| Formula | Symmetry | Functional | Result |
|---|---|---|---|
| HfCu$_{2}$P$_{2}$ | P-3m1, No. 164 | PBEsol+SOC | resistivity at 300 K (a) 24 μΩ cm; resistivity at 300 K (c) 16 μΩ cm |
| Ca2AgSi3 | Fmmm | r²SCAN | resistivity at 300 K (a) 31 μΩ cm; resistivity at 300 K (b) 74 μΩ cm; resistivity at 300 K (c) 54 μΩ cm |
| YAu$_{2}$ | I4/mmm, No. 139 | PBEsol+SOC | resistivity at 300 K (a) 12 μΩ cm; resistivity at 300 K (c) 11 μΩ cm |
| 1T-ZrTe2 | P-3m1 | PBEsol+SOC | resistivity at 300 K (a) 46 μΩ cm; resistivity at 300 K (c) 120 μΩ cm |
| hexagonal Ru3HoB2 | P6/mmm | r²SCAN | resistivity at 300 K (a) 54 μΩ cm; resistivity at 300 K (c) 26 μΩ cm |